First-principles data

[r²SCAN] Ba₃Ru₂O₇ (space group I4/mmm): density of electronic states at εF = 0.17 per eV per atom
[r²SCAN] La₅FeAu₂ (space group Pbam): density of electronic states at εF = 0.87 per eV per atom